Within HSE06, Ba$_3$SrTaNbSe$_9$ in P3m1 is found to have a cell volume V (Z = 1) of 470.3 Å³ and a volume per atom of 31.35 Å³.
Within r²SCAN, YAsSe in Pnma is found to have a cell volume V of 269.4 Å³, a number of formula units Z of 4 and a volume per atom of 22.45 Å³.
Within r2SCAN+rVV10, Re(NH$_3$)$_2$O(OH)$_2$·2H$_2$O in C2/m is found to have a cell volume V of 312.8 Å³ and a number of atoms in the cell of 40.
Ta2AsP in Cm was studied in PBEsol, where its cell volume V (16 atoms) equals 260.6 Å³.
Within rev-vdW-DF2, aluminum monotelluride in Fm$\bar{3}$m is found to have a cell volume V of 200.2 Å³, a number of atoms in the cell of 8 and a volume per atom of 25.02 Å³.
Within HSE06, TiAu$_2$Sn in P4/mmm is found to have a cell volume V (4 atoms) of 72.79 Å³.
GePb$_2$ in P$\bar{3}$m1 was studied in PBEsol, where its cell volume V (Z = 4) equals 329.6 Å³.
Ti$_4$CN$_3$ in Cmmm was studied in r²SCAN, where its cell volume V (16 atoms) equals 154.8 Å³ and its volume per atom equals 9.677 Å³.
BaPb$_2$Te$_3$ in P$\bar{3}$m1 was studied in PET-MAD-S 1.6 (machine-learned potential), where its cell volume V equals 452.0 Å³ and its number of atoms in the cell equals 12.
Within r²SCAN, calcium iodate in C2/c is found to have a cell volume V (Z = 4) of 584.6 Å³ and a volume per atom of 16.24 Å³.
TaCu2Zn in P4/mmm was studied in r²SCAN, where its cell volume V equals 54.48 Å³, its number of formula units Z equals 1 and its volume per atom equals 13.62 Å³.
Within r2SCAN+D4, bismuth monobromide in C2/m is found to have a cell volume V (Z = 8) of 567.7 Å³.
calcium hexaboride in Pm$\bar{3}$m was studied in r²SCAN, where its cell volume V equals 70.94 Å³ and its number of atoms in the cell equals 7.
Within r2SCAN+D3(BJ), Sn$_2$PtS$_4$Se$_2$ in C2/m is found to have a cell volume V (18 atoms) of 410.5 Å³.
Within AM05, LiMnBr$_4$ in I$\bar{4}$ is found to have a cell volume V (Z = 2) of 368.7 Å³.
Within r2SCAN+rVV10, C9H14CdKN3O10 in P-1 is found to have a cell volume V of 715.9 Å³ and a number of atoms in the cell of 76.